{"formula": "Y4CoAl3W4O24", "sg": "P1", "xc": "the Bethe-Salpeter equation (on r2SCAN's bands)", "BSE binding energy of the lowest singlet exciton [eV]": 1.675, "energy of the first non-dark singlet exciton relative to the lowest singlet [meV]": 1219, "ΔEST [meV]": 629.5}
{"formula": "MgAg2SnTe4", "sg": "I-4", "xc": "rev-vdW-DF2", "atomic volume [Å³/atom]": 33.6}
{"formula": "KMnHfS3", "sg": "Cmcm", "xc": "r²SCAN", "magnitude of the Mn quadrupole coupling constant [MHz]": 34.4, "highest Mn NQR frequency [MHz]": 10.3, "zz component of the Hf electric-field-gradient tensor in its principal axis system [×10²¹ V/m²]": -4.44, "ηQ(Hf)": 0.67, "magnitude of the Hf quadrupole coupling constant [MHz]": 362, "highest Hf NQR frequency [MHz]": 73.8}
{"formula": "LaAuAl", "sg": "Pnma", "case": "(100) facet, La termination above Al", "xc": "r²SCAN", "workfunction [eV]": 2.20}
{"formula": "LaGdOs2P2O2", "sg": "P4mm", "xc": "r²SCAN", "density of states at the Fermi energy including spin-orbit interaction [per eV per atom]": 0.19}
{"formula": "ZrNb3Mn4Sb4", "sg": "P-43m", "case": "double counting: fixed, bands: r2scan, kelvin: 600", "xc": "r2SCAN+DMFT at 600 K with a fixed double counting", "magnetic-ion contribution to the states at the poorer edge of the DMFT gap (0 if there is no gap or a wide band sets it) [%]": 0.00}
{"formula": "hexagonal Ti2GaN(0001) grown on rhombohedral potassium lanthanum sulfide (0001), lattice match 2", "xc": "r2SCAN+rVV10", "minimum atom–atom distance between film and substrate [Å]": 3.53, "interface dipole Δ [eV]": 2.21}
{"formula": "Sn3WO6", "sg": "C2/c", "xc": "r2SCAN+rVV10", "electron effective mass me* at 17° from c [m0]": 1.2, "me*[010] [m0]": 1.6, "electron eff. mass (17° off the (100) normal) [m0]": 2.0}
{"formula": "KSi2P3", "sg": "C2/c", "case": "Si vacancy, site 4e at 0 0.06 0.25, in the growth that favours it most", "xc": "r2SCAN with HSE06 band edges", "remark": "further charges may be stable", "formation energy with the Fermi level at midgap [eV]": 1.66}
{"formula": "MnSeO4·5H2O", "sg": "P-1", "case": "(100) facet, O termination above H and SeO2H2, from the bulk band edges", "xc": "r2SCAN+U+rVV10", "surface ionization potential [eV]": 6.63}
{"formula": "HfGeO4", "sg": "C2/m", "xc": "HSE06+BSE", "ground-state direct-exciton binding energy [eV]": 0.584, "lowest bright exciton energy [eV]": 5.154, "index of refraction n at a wavelength of 589 nm accounting for electron-hole attraction": 1.994}
{"formula": "Bi2WO5(O2)", "sg": "Pca21", "xc": "r2SCAN+rVV10", "density [g cm⁻³]": 9.22, "E_hull (compound itself excluded from the hull) [meV/atom]": 106, "atomization energy per atom [eV per atom]": 4.96}
{"formula": "Sc3Ni2In4", "sg": "P-6", "xc": "r²SCAN", "formation energy [eV per atom]": -0.54}
{"formula": "Y2AgAu", "sg": "Fm-3m", "xc": "r²SCAN", "density of states at the Fermi level [per eV per atom]": 0.55}
{"formula": "VFe4", "sg": "P4_2/m", "xc": "r²SCAN", "vanadium 3d occupation number per atom": 3.9, "occupied V 3d band centre relative to EF [eV]": -2.68, "iron 3d occupation number per atom": 6.8, "occupied Fe 3d band centre relative to EF [eV]": -2.66}
{"formula": "LiAc(SO4)2", "sg": "P-3m1", "xc": "r²SCAN", "zz component of the S electric-field-gradient tensor in its principal axis system [×10²¹ V/m²]": 1.50, "ηQ(S)": 0.00, "magnitude of the S quadrupole coupling constant [MHz]": 2.51, "highest S NQR frequency [MHz]": 1.26}